{"formula": "TbNiAl4", "sg": "Cmcm", "xc": "r²SCAN", "unit cell volume [Å³]": 409.2, "number of formula units Z": 4, "volume per atom [Å³]": 17.05}